Calculated properties

Ce3NiPt2Pb2Sn (Amm2); r²SCAN; energy above hull 0.0 meV/atom; cohesive energy 4.97 eV/atom; states at Fermi level 0.58 per eV per atom; unenhanced Sommerfeld coefficient 12.24 mJ/(mol K²); density 11.09 g/cm³; formation energy with spin-orbit coupling -0.857 eV/atom